DFT results

| compound | symmetry | functional | remark | result |
|---|---|---|---|---|
| BaMn2As2 | I4/mmm, No. 139 | r²SCAN+rVV10 | - | magnetic moment per formula unit 0.00 μB |
| Ba13Ir2Zn4 | Immm | DFT (r2SCAN) | - | net moment 2.82 μB/formula unit |
| wurtz-stannite Cu2CdSiS4 | - | DFT (r2SCAN) | - | total magnetic moment 0.00 μB per formula unit |
| Cs4Hg3Zn3Ge2Se12 | C2, No. 5 | DFT (r2SCAN) | - | magnetic moment 0.00 μB/formula unit |
| Nb2FeIr | P4/mmm, No. 123 | DFT (r2SCAN) | doubtful; another spin order may be lower | net magnetic moment 2.05 μB/formula unit |
| Ir2CoAl3 | P4/mmm, No. 123 | DFT (PBEsol) | - | magnetic moment per formula unit 0.27 μB |
| FeIn2 | Fddd, No. 70 | hybrid DFT (HSE06) | not the ground state | net magnetic moment per f.u. 2.75 μB |
| U2SbTe | R-3m, No. 166 | r²SCAN+rVV10 | - | total spin moment 5.8 μB/formula unit |